Simulation summary

CuNbO3 [P-1, triclinic], ion: O, by: vacancy, directions: 1 by r2SCAN+U (on a learned potential's structures, which DFT didn't relax again where its forces were small, with any size correction from that potential's own relaxations) => migration energy for vacancy-mediated O diffusion along the most favorable pathway 0.64 eV
GdGaTiO5 [Pbam, orthorhombic], ion: O, by: vacancy, directions: 1 by r2SCAN+U (on a learned potential's structures, which DFT didn't relax again where its forces were small, with any size correction from that potential's own relaxations) (remark: here with no correction for the supercell's size) => migration energy for vacancy-mediated O diffusion along the most favorable pathway 1.85 eV